Computed values

1. strontium aluminum niobate (space group P3̄m1, no. 164): r²SCAN conventional cell volume 366.6 Å³, number of formula units Z 3
2. Ba2Ag2Al (space group Immm): rVV10 unit cell volume 307.4 Å³, number of atoms in the cell 10
3. ZrNbP (space group P-62m): r²SCAN unit cell volume (9 atoms) 153.4 Å³, volume per atom 17.04 Å³
4. MgCdTe2 (space group Pmc21): r²SCAN conventional cell volume 276.3 Å³, number of atoms in the cell 8